Calculated properties

crystal  space group  method  remark  result
rhombohedral NaBO<sub>2</sub> (sodium metaborate)  No. 167  r2SCAN  -  total spin moment 0.00 μB/formula unit
hexagonal Dy<sub>3</sub>Hg<sub>5</sub>In  No. 193  r2SCAN  4f moments left out  total moment μ<sub>tot</sub> 0.00 μB per formula unit